Computed values

Task: estimate the r2SCAN+rVV10 result for amorphous Y39Si33Al28 oxide (remark: a learned potential made the glass).
Answer: mass per unit volume 3.801 g/cm³, modulus of elasticity in tension 104.983 GPa, mean coordination of the cations 5.086, mean bond length 2.011 Å and E_form -3.396 eV per atom

Task: estimate the r2SCAN+rVV10 result for a-Ge-Se-Te-Sn (29 at.% Se, 28 at.% Te and 11 at.% Sn, balance Ge) (remark: a learned potential made the glass).
Answer: mass per unit volume 5.252 g/cm³, modulus of elasticity in tension 26.678 GPa, mean coordination number ⟨r⟩ 2.860, mean bond length 2.634 Å and E_form -0.112 eV per atom

Q: What does rVV10 give for Cu1 O2 S1 Si1 [Pmc21]?
A: The crystal density is 3.493 g/cm³, the average nearest-neighbor distance is 1.829 Å, the a-axis lattice constant is 2.957 Å, the average nearest-neighbor distance for oxygen atoms is 1.651 Å and the average nearest-neighbor distance for sulfur atoms is 2.211 Å.

Task: estimate the r2SCAN result for Be1 Ga2 Mn9 Ti6 [C2].
Answer: crystal density 5.93 g/cm³, cohesive energy of the solid 3.87 eV per atom and density of states at the Fermi energy 0.80 per eV per atom